Computed values

HSE06 + SOC run on cubic Ba2MgSeO6 (Fm-3m, cubic), electron transport finished: Seebeck coefficient S at T = 600 K and doping concentration 1e+18 cm⁻³ = -447 μV K⁻¹, Seebeck coefficient S at T = 600 K and doping concentration 1e+19 cm⁻³ = -254 μV K⁻¹, Seebeck coefficient S at T = 600 K and doping concentration 1e+20 cm⁻³ = -94 μV K⁻¹